Simulation summary

fluorite-type PtAl2 (space group Fm-3m) was studied in PW91, where its cell volume V equals 210.7 Å³ and its number of atoms in the cell equals 12.

Within r2SCAN, rhombohedral Al₃PO₇ (space group R3m) is found to have a unit cell volume (hexagonal axes, 33 atoms) of 333.3 Å³.

Within r2SCAN, orthorhombic ScZrCu₆ (space group Pmm2) is found to have a unit cell volume (Z = 1) of 112.3 Å³ and a volume per atom of 14.04 Å³.

tetragonal Pt₃Cu (space group P4/mmm) was studied in TPSS, where its cell volume V equals 57.72 Å³ and its number of atoms in the cell equals 4.

Within r2SCAN, orthorhombic Ti₂Rh₂CoNi₃ (space group Fmmm) is found to have a conventional cell volume (32 atoms) of 396.9 Å³ and a volume per atom of 12.40 Å³.

Within LDA, monoclinic ordered GeS₀.₅Te₀.₅ (space group Cm) is found to have a unit-cell volume of 178.3 Å³ and a number of atoms in the cell of 8.

FeSi-type RuSi (space group P213) was studied in SevenNet-l3i5 (machine-learned potential), where its unit cell volume equals 107.3 Å³ and its number of atoms in the cell equals 8.

monoclinic PdNi₃Si₄ (space group Pm) was studied in GFN1-xTB (tight binding) (remark: doubtful: it relaxed to a cell whose proportions differ from the given one's by over 8%), where its cell volume V equals 115.0 Å³ and its number of formula units Z equals 1.

monoclinic Na₃Cd₂TcO₆ (space group C2/m) was studied in r2SCAN, where its unit cell volume equals 295.7 Å³ and its number of atoms in the cell equals 24.

hexagonal WReS₄ (space group P6̄m2) was studied in HSE06+D3(BJ), where its volume of the unit cell (6 atoms) equals 99.35 Å³.

Within r2SCAN, tetragonal Nb₆Fe₁₆Al₄Si₃ (space group I4/mmm) is found to have a unit cell volume (Z = 2) of 770.2 Å³ and a volume per atom of 13.28 Å³.

Within LDA, rhombohedral Sc₂N (space group R3̄m) is found to have a cell volume V (hexagonal axes, 18 atoms) of 274.8 Å³.

Co3NiSi4 (space group R3) was studied in GFN1-xTB (tight binding), where its cell volume V (hexagonal axes, 24 atoms) equals 280.4 Å³.

Within r2SCAN, monoclinic Rb₃NaTiO₄ (space group P2₁/c) is found to have a conventional cell volume of 688.3 Å³ and a number of formula units Z of 4.

Within HSE06+D3(BJ), ZrSSe (space group P63mc) is found to have a volume of the conventional unit cell of 137.3 Å³ and a number of formula units Z of 2.

Ca3PdAs4 (space group Immm) was studied in BEEF-vdW, where its unit cell volume (16 atoms) equals 402.4 Å³.